time-dependent r2SCAN predicts that LiAgGa2S4 in No. 82 has a main EELS peak energy (TDDFT) of 17.8 eV.
time-dependent LDA predicts that LaRh3B2 in P6/mmm has a main EELS peak energy (TDDFT) of 28.9 eV.
time-dependent LDA predicts that ReOsB4 in No. 187 has a main EELS peak energy (TDDFT) of 28.3 eV.
time-dependent LDA gives RbAlO2 in No. 227 a main EELS peak energy (TDDFT) of 23.1 eV.
time-dependent LDA gives Re8RuAl2Si3 in No. 123 a main EELS peak energy (TDDFT) of 25.7 eV.
time-dependent LDA gives Tc3BeAlSi4 in No. 44 a main EELS peak energy (TDDFT) of 21.7 eV.
time-dependent LDA predicts that Na3As-type Li3P has a main EELS peak energy (TDDFT) of 14.2 eV.
time-dependent LDA gives MgAlB4 in No. 191 a main EELS peak energy (TDDFT) of 21.7 eV.
time-dependent LDA predicts that Li4Cl in I41/amd has a main EELS peak energy (TDDFT) of 12.0 eV.
time-dependent LDA gives V2B3 in Cmcm a main EELS peak energy (TDDFT) of 24.9 eV.
time-dependent LDA predicts that Re2RuB in No. 63 has a main EELS peak energy (TDDFT) of 29.3 eV.
time-dependent LDA predicts that PtB in No. 129 has a main EELS peak energy (TDDFT) of 29.3 eV.